Calculated properties

O₁₂Si₃Ti₂Zr in P1 by PBE -> cell volume V 307.1 Å³, number of atoms in the cell 18
InNi₁₄Zn in Amm2 by r2SCAN -> cell volume V (Z = 2) 359.7 Å³
InPd₂Zn in Fm-3m by SevenNet-l3i5 (machine-learned potential) -> cell volume V (Z = 4) 261.9 Å³
AsIn₂P in P-4m2 by PET-MAD-S 1.6+D3(BJ) (machine-learned potential) -> cell volume V (4 atoms) 106.6 Å³, volume per atom 26.65 Å³
NpO₄Tm in R-3m by r2SCAN -> cell volume V (hexagonal axes) 222.5 Å³, number of formula units Z 3
AgBa₂LiPo₄ in P-4m2 by r2SCAN+rVV10 -> cell volume V (8 atoms) 268.6 Å³
PdPt₂Si₄ in R-3m by PBEsol -> cell volume V (hexagonal axes) 331.0 Å³, number of atoms in the cell 21, volume per atom 15.76 Å³
N₆Ta₃Ti in Cmcm by r2SCAN -> cell volume V 477.2 Å³, number of atoms in the cell 40, volume per atom 11.93 Å³
GeMnO₆Ti₂ in R3 by r2SCAN+U -> cell volume V (hexagonal axes) 351.3 Å³, number of atoms in the cell 30, volume per atom 11.71 Å³
PbS in P-1 by r2SCAN+rVV10 -> cell volume V 1064 Å³, number of atoms in the cell 40
Nb4Co3Ni3Al2 in Pm by r2SCAN -> cell volume V 157.8 Å³, number of atoms in the cell 12
Zr7In3 in C2/m by r2SCAN -> cell volume V 447.0 Å³, number of formula units Z 2
Ge₂S₂SeSn in Cm by PBEsol -> cell volume V 259.4 Å³, number of atoms in the cell 12
Co₄IrTa in F-43m by PET-OMat-S (machine-learned potential) -> cell volume V 296.8 Å³, number of atoms in the cell 24, volume per atom 12.37 Å³
gold in Im-3m by PBE -> cell volume V 35.89 Å³, number of atoms in the cell 2
Zn3InAlN4 in P63mc by r2SCAN -> cell volume V 220.9 Å³, number of atoms in the cell 18, volume per atom 12.27 Å³